Simulation summary

At the PBEsol level, tetragonal Ga₃PdLa (space group I4mm) shows a lowest zone-center optical phonon frequency (negative if imaginary) of 71.34 1/cm. According to r²SCAN, La2Ga3Si2 (space group C2/m) has a resistivity × MFP, worst axis of 21.9 ×10⁻¹⁶ Ω m². According to r²SCAN, a-B-N-C (16 at.% N and 9 at.% C, balance B, density 2.434 g/cm³) (remark: a learned potential made the glass) has a zero-frequency dielectric constant of 13.122. At the r²SCAN level, monoclinic SrAsP₂ (space group C2/m) shows a magnetic moment per atom of 0.00 μ_B/atom.